Fe<sub>3</sub>Co<sub>3</sub>Ni<sub>2</sub> (Fmmm, no. 69) / GGA-PBEsol (remark: another spin order may be lower) / total magnetic moment 13.64 μB per formula unit
MnV<sub>2</sub>P<sub>4</sub>O<sub>14</sub> (P-1, no. 2) / PBE+U (remark: another spin order may be lower) / total magnetic moment 9.01 μB per formula unit
BaCrMn3As3 (Cmme) / r²SCAN / total magnetic moment 0.00 μB per formula unit
MgVRh2 (Fm-3m) / r²SCAN / total magnetic moment 0.00 μB per formula unit
Cu<sub>2</sub>BeGeSe<sub>4</sub> (I-4, no. 82) / HSE06+D3 / total magnetic moment 0.00 μB per formula unit
haydeeite (Cu<sub>3</sub>Mg(OH)<sub>6</sub>Cl<sub>2</sub>) / r²SCAN+U+rVV10 / total magnetic moment 3.00 μB per formula unit
Cu2TaO4 (P21/c) / r²SCAN / total magnetic moment 0.00 μB per formula unit
SrCaRu<sub>2</sub>O<sub>6</sub> (I-42m, no. 121) / GGA-PBEsol (remark: another spin order may be lower) / total magnetic moment 3.35 μB per formula unit